DFT results

Within DFT-PBEsol, the (10-10) surface of SnSiGe2 (P-3m1) (3.6 Å film, hydrogen-capped) is found to have a calculated E_gap of 1.15 eV.